Simulation summary

Calculations on F6NiSn2 (space group C2/c, no. 15) with r²SCAN+U and HSE06 yield a strongest infrared line of 313 cm-1, a strongest infrared line's intensity of 403 km/mol, a total infrared intensity of 2856 km/mol and a highest polar longitudinal frequency of 521 cm-1.
With r2SCAN, we obtain for Zr3Ni4Bi2Sb2 (space group I-42m) a strongest infrared line of 236 cm-1, a strongest infrared line's intensity of 726 km/mol, a total infrared intensity of 2568 km/mol and a highest polar longitudinal frequency of 249 cm-1.
With r²SCAN+rVV10 and r²SCAN, we obtain for HfMo2O8 (space group P-3m1, no. 164) a strongest infrared line of 769 cm-1, a strongest infrared line's intensity of 9378 km/mol, a total infrared intensity of 13665 km/mol and a highest polar longitudinal frequency of 1018 cm-1.
With r2SCAN, we obtain for AgMgP (space group F-43m, no. 216) a strongest infrared line of 266 cm-1, a strongest infrared line's intensity of 1419 km/mol, a total infrared intensity of 1549 km/mol and a highest polar longitudinal frequency of 328 cm-1.
With PBEsol+U, we obtain for BaCuFeO5Y (space group P4mm, no. 99) a strongest infrared line of 306 cm-1, a strongest infrared line's intensity of 2788 km/mol, a total infrared intensity of 6929 km/mol and a highest polar longitudinal frequency of 662 cm-1.
With r2SCAN, we obtain for CuLiO (space group I4/mmm, no. 139) a strongest infrared line of 588 cm-1, a strongest infrared line's intensity of 524 km/mol, a total infrared intensity of 1102 km/mol and a highest polar longitudinal frequency of 654 cm-1.
With r²SCAN and HSE06, we obtain for Ba2O8Ru3 (space group C2/m, no. 12) a strongest infrared line of 482 cm-1, a strongest infrared line's intensity of 3930 km/mol, a total infrared intensity of 12376 km/mol and a highest polar longitudinal frequency of 670 cm-1.
With r²SCAN+U and HSE06, we obtain for CrMn2O5 (space group P2/c, no. 13) a strongest infrared line of 492 cm-1, a strongest infrared line's intensity of 1183 km/mol, a total infrared intensity of 6908 km/mol and a highest polar longitudinal frequency of 718 cm-1.
Calculations on CoO9Se3Sr2 (space group P-1, no. 2) with r²SCAN+U and HSE06 yield a strongest infrared line of 733 cm-1, a strongest infrared line's intensity of 975 km/mol, a total infrared intensity of 6853 km/mol and a highest polar longitudinal frequency of 849 cm-1.
Calculations on CoNiO6Y2 (space group P21/c, no. 14) with r²SCAN+U and HSE06 yield a strongest infrared line of 493 cm-1, a strongest infrared line's intensity of 1110 km/mol, a total infrared intensity of 7778 km/mol and a highest polar longitudinal frequency of 672 cm-1.
With r²SCAN and HSE06, we obtain for double perovskite HoO6RuSr2 a strongest infrared line of 526 cm-1, a strongest infrared line's intensity of 2159 km/mol, a total infrared intensity of 12350 km/mol and a highest polar longitudinal frequency of 734 cm-1.
Calculations on As2SSe2 (space group R-3m, no. 166) with r²SCAN+rVV10 and r²SCAN yield a strongest infrared line of 55 cm-1, a strongest infrared line's intensity of 6219 km/mol, a total infrared intensity of 7071 km/mol and a highest polar longitudinal frequency of 281 cm-1.